Simulation summary

MoNi6Cu (space group P4/mmm) by r²SCAN -> total magnetic moment 0.46 μB per formula unit
AlWO4 (space group P21/c) by r²SCAN+U -> total magnetic moment 0.00 μB per formula unit
Na4MoSe5 (space group P1) by r²SCAN -> total magnetic moment 0.00 μB per formula unit
half-Heusler ErPdBi by PBEsol+SOC (remark: other calculations of this phase find no net moment) -> total magnetic moment 2.52 μB per formula unit